Computed values

2H-MoSe2 by rev-vdW-DF2 -> density 6.76 g/cm3, E_hull (compound itself excluded from the hull) 6 meV/atom [measured: density 6.9806 g/cm³ (hexagonal, single crystal)]
IrCuSi2 [C2/m] by r²SCAN -> density 9.18 g/cm3, E_hull (compound itself excluded from the hull) 81 meV/atom, cohesive energy 5.48 eV per atom, density of states at the Fermi level 0.19 per eV per atom
ScGaO3 [Pna21] by r²SCAN -> density 4.78 g/cm3, E_hull (compound itself excluded from the hull) 21 meV/atom, cohesive energy 6.03 eV per atom
La6Ir3O [Cmc21] by r²SCAN -> density 8.37 g/cm3, E_hull (compound itself excluded from the hull) 19 meV/atom, cohesive energy 5.97 eV per atom, density of states at the Fermi level 0.67 per eV per atom
non-crystalline Ge21Sb39Se40 by r2SCAN+rVV10 (remark: a learned potential made the glass) -> density 5.341 g/cm3, E 28.143 GPa, average atomic coordination 2.917, average nearest-neighbor bond length 2.639 angstrom, formation energy -0.067 eV per atom
W3VSe3Te5 [P3m1] by r2SCAN+rVV10 -> density 8.569 g/cm3, mean nearest-neighbour distance 2.626 angstrom, length of lattice vector a 3.467 angstrom, lattice parameter c 27.51 angstrom, average W-site bond length (6 nearest neighbors) 2.665 angstrom
ScTa2S6 [C2/m] by r2SCAN+rVV10 -> density 5.36 g/cm3, E_hull (compound itself excluded from the hull) 22 meV/atom, cohesive energy 5.78 eV per atom, density of states at the Fermi level 0.34 per eV per atom
Th2N2Te [P-3m1] by r²SCAN -> density 9.34 g/cm3, cohesive energy 6.73 eV per atom [measured: Th2N2Te (U2N2Sb type, I4/mmm): density 9.44 g/cm³ (X-ray density, X-ray diffraction)]
Ni6InTe2 [I4mm] by r²SCAN -> density 8.81 g/cm3, E_hull (compound itself excluded from the hull) 38 meV/atom, cohesive energy 3.99 eV per atom, density of states at the Fermi level 0.53 per eV per atom
non-crystalline Ge40Se15Te45 by r2SCAN+rVV10 (remark: a learned potential made the glass) -> density 5.230 g/cm3, E 23.386 GPa, average atomic coordination 2.783, average nearest-neighbor bond length 2.618 angstrom, formation energy -0.002 eV per atom
AuScTe3 [P63/mmc] by r2SCAN+rVV10 -> density 6.69 g/cm3, E_hull (compound itself excluded from the hull) 301 meV/atom, cohesive energy 3.57 eV per atom, density of states at the Fermi level 0.50 per eV per atom
Ba2Ta15O32 [R-3] by r²SCAN -> density 9.30 g/cm3, E_hull (compound itself excluded from the hull) -17 meV/atom, cohesive energy 7.39 eV per atom, density of states at the Fermi level 0.20 per eV per atom
MgZnO2 [P4/mmm] by r²SCAN -> density 5.31 g/cm3, E_hull (compound itself excluded from the hull) 47 meV/atom, cohesive energy 4.47 eV per atom
La2ZnSnO6 [P21/c] by r²SCAN -> density 7.05 g/cm3, E_hull (compound itself excluded from the hull) 19 meV/atom, cohesive energy 5.74 eV per atom
AgCuHgSiSe4 [I-4] by r²SCAN -> density 6.18 g/cm3, E_hull (compound itself excluded from the hull) 8 meV/atom, cohesive energy 3.08 eV per atom
Sc2Ge2O7 [P21/m] by r²SCAN -> density 4.37 g/cm3, E_hull (compound itself excluded from the hull) 84 meV/atom, cohesive energy 5.93 eV per atom
Fe2Co5Si [Pbam] by r²SCAN -> density 8.21 g/cm3, E_hull (compound itself excluded from the hull) 91 meV/atom, cohesive energy 4.88 eV per atom, density of states at the Fermi level 0.53 per eV per atom
AuIn17Se27 [P1] by r2SCAN+rVV10 -> density 6.00 g/cm3, E_hull (compound itself excluded from the hull) 16 meV/atom, cohesive energy 3.33 eV per atom
non-crystalline SiO2-SrO-Al2O3-ZrO2 (29.4 mol% SrO, 26 mol% ZrO2 and 13 mol% Al2O3, balance SiO2) by r2SCAN+rVV10 (remark: a learned potential made the glass) -> density 3.79 g/cm3
Pb3Zn2S4 [R-3m] by r2SCAN+rVV10 -> density 6.86 g/cm3, E_hull (compound itself excluded from the hull) 255 meV/atom, cohesive energy 3.25 eV per atom, density of states at the Fermi level 0.13 per eV per atom
non-crystalline Si0.89Zr0.11OxNy (N/(N+O) = 0.4) by r2SCAN+rVV10 (remark: a learned potential made the glass) -> density 2.98 g/cm3
LiCuTe [F-43m] by r2SCAN+rVV10 -> density 5.88 g/cm3, E_hull (compound itself excluded from the hull) 14 meV/atom, cohesive energy 3.35 eV per atom
SnO2 [P6322] by HSE -> density 3.368 g/cm3, mean nearest-neighbour distance 1.920 angstrom, length of lattice vector a 5.788 angstrom, lattice parameter c 10.25 angstrom, avg. distance from Sn to its 4 NNs 1.926 angstrom [measured: SnO2 (tetragonal, P42/mnm): density 6.85 g/cm³ (298 K)]
a-B30Co59Zr11 by r²SCAN (remark: a learned potential made the glass) -> density 7.72 g/cm3